[DFT (r2SCAN)] lithium strontium hexafluoroaluminate (LiSAF) (LiSrAlF6): phonon contribution to the entropy (T = 50 K) = 17.1 J/(mol K), phonon contribution to the entropy (T = 100 K) = 54.9 J/(mol K), phonon contribution to the entropy (T = 200 K) = 133.2 J/(mol K), phonon contribution to the entropy (T = 298 K) = 199.8 J/(mol K), phonon contribution to the entropy (T = 600 K) = 339.3 J/(mol K), phonon contribution to the entropy (T = 1000 K) = 450.0 J/(mol K)